Calculated properties

formula; symmetry; theory; unit cell volume [Å³]; number of atoms in the cell; volume per atom [Å³]
Ti4TaTc4; I4mm; DFT-LDA; 260.5; 18; 14.47